Simulation summary

r2SCAN predicts that trigonal F6 K1 Li1 V1 (P312, #149) has a volume of the unit cell (9 atoms) of 116.6 Å³.
PBEsol gives Zn8S7Se (P3m1) a unit-cell volume of 313.5 Å³ and a number of formula units Z of 1.
r²SCAN+rVV10 predicts that tetragonal Ba1 Mg2 Pt1 Si1 (I4mm, #107) has a conventional cell volume of 231.2 Å³, a number of formula units Z of 2 and a volume per atom of 23.12 Å³.
r2SCAN predicts that cubic perovskite CaSnO3 has a volume of the unit cell of 64.80 Å³ and a number of atoms in the cell of 5.
r2SCAN predicts that orthorhombic Ni1 Pt6 Sb1 (Fmmm, #69) has a unit cell volume of 492.5 Å³ and a number of formula units Z of 4.
r2SCAN gives cubic C1 N3 Ti4 (Pm-3m, #221) a volume of the unit cell (Z = 1) of 76.95 Å³.
r2SCAN gives Heusler Fe2MnGe a unit cell volume of 194.2 Å³ and a number of atoms in the cell of 16.
PBEsol gives orthorhombic Pb1 Sn1 (F222, #22) a cell volume of 1164 Å³ and a number of formula units Z of 20.
PET-MAD-S 1.6 (machine-learned potential) gives orthorhombic Br4 Cs1 Ga1 (Pnma, #62) a unit cell volume of 928.5 Å³ and a number of formula units Z of 4.
PBE gives trigonal Al1 As1 B1 Sb1 (P3m1, #156) a unit cell volume of 84.19 Å³, a number of atoms in the cell of 4 and a volume per atom of 21.05 Å³.
vdW-DF3-opt1 gives O1-NiO2 a unit-cell volume (3 atoms) of 28.97 Å³.
rVV10 predicts that hexagonal Cd1 Sn1 Te2 (P-6m2, #187) has a cell volume V of 329.7 Å³ and a number of formula units Z of 2.
r2SCAN gives rhombohedral Cr6 Pt1 (R-3, #148) a unit cell volume (hexagonal axes) of 290.4 Å³ and a number of formula units Z of 3.
r²SCAN+D3(BJ) predicts that 3R-InSe has a unit-cell volume (hexagonal axes, 12 atoms) of 354.9 Å³ and a volume per atom of 29.57 Å³.
PET-OMAD-S (machine-learned potential) predicts that orthorhombic Cd1 Mg2 S2 Se1 (Cmc21, #36) has a conventional cell volume (24 atoms) of 583.9 Å³ and a volume per atom of 24.33 Å³.
SevenNet-0 (machine-learned potential) predicts that TaNbV2O10 (Amm2) has a unit cell volume of 460.1 Å³, a number of formula units Z of 2 and a volume per atom of 16.43 Å³.
r2SCAN predicts that monoclinic Na3 S12 Sc7 (P2/m, #10) has a volume of the conventional unit cell of 455.4 Å³, a number of formula units Z of 1 and a volume per atom of 20.70 Å³.
PBEsol gives orthorhombic As2 Ga1 In1 (Pmn21, #31) a unit cell volume of 202.8 Å³, a number of formula units Z of 2 and a volume per atom of 25.35 Å³.
PBEsol gives orthorhombic Nb1 O4 Ti1 (Pmn21, #31) a unit-cell volume of 132.1 Å³, a number of atoms in the cell of 12 and a volume per atom of 11.01 Å³.
rMS-RPBEl predicts that cubic O1 Sc3 Sn1 (Pm-3m, #221) has a volume of the unit cell of 89.41 Å³, a number of atoms in the cell of 5 and a volume per atom of 17.88 Å³.
r²SCAN+rVV10 gives NaCr4Ru(CO)20(C2HNF2)3(CN)F2 (P1) a unit cell volume (68 atoms) of 920.7 Å³.
r2SCAN predicts that Pb3BiV3O12 (Cc) has a unit cell volume of 1256 Å³ and a number of atoms in the cell of 76.
MACE-MPA-0 (machine-learned potential) gives cubic Ir1 Pt1 (Pm-3m, #221) a cell volume of 31.28 Å³, a number of atoms in the cell of 2 and a volume per atom of 15.64 Å³.
r²SCAN+U gives MnUO4 (Cmmm) a volume of the unit cell of 157.4 Å³ and a number of atoms in the cell of 12.